HfTiGeO₆ in P2₁/c was studied in HSE06 hybrid DFT, where its calculated minimum vertical gap between the valence and conduction bands equals 4.76 eV.